Simulation summary

Formula & Space group & System & Method & Remark & Result \\
\hline
K2Ag4S3 (potassium silver sulfide) & C2/m, no. 12 & hole transport & r2SCAN with spin–orbit coupling & The undoped crystal's own electrons and holes change the coefficient by 10 μV/K or more up to 10¹⁹ per cm³ at 600 K and up to 10¹⁹ at 900 K, and the second set's often at heavier doping and lower temperature too. Those values hang on the gap, and on giving electrons and holes the same relaxation time. r2SCAN usually makes a gap too narrow. HSE06 gives these bands a gap of 0.88 eV & peak τ-scaled power factor σS²/τ at room temperature 7.4 ×10¹⁰ W/(m K² s); peak τ-scaled power factor σS²/τ at 600 K 15 ×10¹⁰ W/(m K² s); peak τ-scaled power factor σS²/τ at 900 K 22 ×10¹⁰ W/(m K² s) \\
MgCd3O4 & Cmmm & holes & HSE06 with spin–orbit coupling & - & peak τ-scaled power factor σS²/τ at room temperature 54 ×10¹⁰ W/(m K² s); peak τ-scaled power factor σS²/τ at 600 K 110 ×10¹⁰ W/(m K² s); peak τ-scaled power factor σS²/τ at 900 K 160 ×10¹⁰ W/(m K² s) \\
Nb3S5 (niobium sulfide) & P1, no. 1 & electrons in the conduction band & HSE06 with spin–orbit coupling & - & peak τ-scaled power factor σS²/τ at room temperature 6.9 ×10¹⁰ W/(m K² s); peak τ-scaled power factor σS²/τ at 600 K 11 ×10¹⁰ W/(m K² s); peak τ-scaled power factor σS²/τ at 900 K 7.4 ×10¹⁰ W/(m K² s) \\
Cs2KSmCl6 (cesium potassium samarium chloride) & Fm-3m, no. 225 & hole transport & HSE06 hybrid DFT & - & peak τ-scaled power factor σS²/τ at room temperature 23 ×10¹⁰ W/(m K² s); peak τ-scaled power factor σS²/τ at 600 K 28 ×10¹⁰ W/(m K² s); peak τ-scaled power factor σS²/τ at 900 K 29 ×10¹⁰ W/(m K² s) \\
NaLiS (sodium lithium sulfide) & P4/nmm, no. 129 & hole transport & HSE06 with spin–orbit coupling & - & peak τ-scaled power factor σS²/τ at room temperature 26 ×10¹⁰ W/(m K² s); peak τ-scaled power factor σS²/τ at 600 K 57 ×10¹⁰ W/(m K² s); peak τ-scaled power factor σS²/τ at 900 K 79 ×10¹⁰ W/(m K² s) \\
r-BN & R3m, no. 160 & hole transport & HSE06 with spin–orbit coupling & - & peak τ-scaled power factor σS²/τ at room temperature 40 ×10¹⁰ W/(m K² s); peak τ-scaled power factor σS²/τ at 600 K 81 ×10¹⁰ W/(m K² s); peak τ-scaled power factor σS²/τ at 900 K 120 ×10¹⁰ W/(m K² s) \\
β′-As2Te3 & - & hole transport & HSE06 hybrid DFT & - & peak τ-scaled power factor σS²/τ at room temperature 17 ×10¹⁰ W/(m K² s); peak τ-scaled power factor σS²/τ at 600 K 49 ×10¹⁰ W/(m K² s); peak τ-scaled power factor σS²/τ at 900 K 84 ×10¹⁰ W/(m K² s) \\
BaSrZrSnO6 & F-43m, no. 216 & electrons in the conduction band & HSE06 with spin–orbit coupling & - & peak τ-scaled power factor σS²/τ at 600 K 49 ×10¹⁰ W/(m K² s); peak τ-scaled power factor σS²/τ at 900 K 83 ×10¹⁰ W/(m K² s) \\
ThRu4P12 (thorium ruthenium phosphide) & Im-3, no. 204 & hole transport & HSE06 with spin–orbit coupling & - & peak τ-scaled power factor σS²/τ at room temperature 2.0 ×10¹⁰ W/(m K² s); peak τ-scaled power factor σS²/τ at 600 K 5.3 ×10¹⁰ W/(m K² s); peak τ-scaled power factor σS²/τ at 900 K 9.0 ×10¹⁰ W/(m K² s) \\
Zn5Al2S8 (zinc aluminum sulfide) & I-4m2, no. 119 & electrons in the conduction band & r2SCAN with spin–orbit coupling & - & peak relaxation-time-normalized power factor at room temperature with S at least 100 μV K⁻¹ in absolute value 2.0 ×10¹⁰ W/(m K² s); peak relaxation-time-normalized power factor at 600 K with S at least 100 μV K⁻¹ in absolute value 5.7 ×10¹⁰ W/(m K² s) \\
ThSe3 (thorium selenide) & P21/m, no. 11 & hole transport & HSE06 with spin–orbit coupling & - & peak τ-scaled power factor σS²/τ at room temperature 13 ×10¹⁰ W/(m K² s); peak τ-scaled power factor σS²/τ at 600 K 19 ×10¹⁰ W/(m K² s); peak τ-scaled power factor σS²/τ at 900 K 24 ×10¹⁰ W/(m K² s) \\
Ba(PF6)F & P-1, no. 2 & hole transport & r2SCAN with spin–orbit coupling & - & peak τ-scaled power factor σS²/τ at room temperature 12 ×10¹⁰ W/(m K² s); peak τ-scaled power factor σS²/τ at 600 K 14 ×10¹⁰ W/(m K² s); peak τ-scaled power factor σS²/τ at 900 K 15 ×10¹⁰ W/(m K² s) \\